Q: What does rev-vdW-DF2 give for CsTaI6 (R-3)?
A: The conventional cell volume (hexagonal axes) is 974.6 Å³, the number of atoms in the cell is 24 and the volume per atom is 40.61 Å³.

Task: estimate the r2SCAN result for Zr6RuIn (R-3).
Answer: conventional cell volume (hexagonal axes) 518.8 Å³ and number of formula units Z 3

Q: What does r2SCAN give for La8Ir24Ga15Al (Cmm2)?
A: The conventional cell volume (96 atoms) is 1694 Å³.

Task: estimate the r2SCAN result for ordered HgSe0.25S0.75 (Cm).
Answer: conventional cell volume (16 atoms) 430.4 Å³

Task: estimate the r2SCAN result for MgAl2Ti3O10 (P-1).
Answer: conventional cell volume 159.4 Å³, number of atoms in the cell 16 and volume per atom 9.960 Å³

Q: What does LDA give for BaRhSbO6 (P312)?
A: The conventional cell volume (9 atoms) is 133.4 Å³.

Task: estimate the HSE12s result for Sc4AlSeS2 (P2/m).
Answer: conventional cell volume 154.5 Å³ and number of formula units Z 1

Q: What does rVV10 give for Sc4PAsBi2 (P2/m)?
A: The conventional cell volume is 189.6 Å³ and the number of formula units Z is 1.

Q: What does PBE give for Al4HfZrC5 (R3m)?
A: The conventional cell volume (hexagonal axes) is 396.9 Å³ and the number of atoms in the cell is 33.

Task: estimate the r2SCAN result for LaRhCu4 (Cmmm).
Answer: conventional cell volume (12 atoms) 187.3 Å³

Task: estimate the PBEsol result for HfZrO4 (P-4m2).
Answer: conventional cell volume (6 atoms) 65.71 Å³

Task: estimate the PBEsol result for AgZnAlSe3 (Cm).
Answer: conventional cell volume (12 atoms) 282.3 Å³

Q: What does r2SCAN give for HfAg3 (Pmmn)?
A: The conventional cell volume (Z = 2) is 143.4 Å³ and the volume per atom is 17.92 Å³.

Q: What does r2SCAN give for Ba3Ti2Nb2O12 (R3m)?
A: The conventional cell volume (hexagonal axes) is 1568 Å³ and the number of atoms in the cell is 114.

Task: estimate the PBEsol result for BaCaNb2O6 (P4/mmm).
Answer: conventional cell volume 130.5 Å³, number of formula units Z 1 and volume per atom 13.05 Å³

Q: What does PBEsol give for RbAlSiS4 (I222)?
A: The conventional cell volume is 380.9 Å³, the number of atoms in the cell is 14 and the volume per atom is 27.21 Å³.